Q: What does RPA@r2SCAN give for Hf2Ti4CN3 in C2?
A: The mixing energy relative to HfTi2N2 and HfTi2C2 in the Immm structure is -19.18 meV per atom.